Formula	Space group	Functional	Result
Mo13Mn3	Amm2	r²SCAN	saturation magnetisation μ_0M_s 0.091 T; spin polarization ratio at the Fermi level 9 %
EuMoH5	P21/m	r²SCAN	saturation magnetisation μ_0M_s 1.19 T; spin polarization ratio at the Fermi level 99 %
RhPd2Cu	R3m	r²SCAN	saturation magnetisation μ_0M_s 0.32 T; spin polarization ratio at the Fermi level -21 %
Tl3CrSn2Se6	C2/m	r2SCAN+rVV10	saturation magnetisation μ_0M_s 0.076 T; spin polarization ratio at the Fermi level -5 %
NiMnV4O12	C2	r2SCAN+U	saturation magnetisation μ_0M_s 0.33 T
La3CeO6	R-3	r2SCAN+U	saturation magnetisation μ_0M_s 0.064 T
cebaite-(Ce) (Ba3Ce2(CO3)5F2)	-	r2SCAN+U	saturation magnetisation μ_0M_s 0.065 T
SrCe3V4O16	P-4m2	r2SCAN+U	saturation magnetisation μ_0M_s 0.067 T; spin polarization ratio at the Fermi level 100 %